Simulation summary

PtSiS in Pca21, at 300 K by r²SCAN -> median free path (heat carriers) 200 nm, median speed (heat carriers) 2.8 km/s, median lifetime (heat carriers) 68 ps
NbIr3 in Pm-3m, #221, T/K = 300 by r²SCAN -> median free path (heat carriers) 43 nm, median speed (heat carriers) 1.9 km/s, median lifetime (heat carriers) 26 ps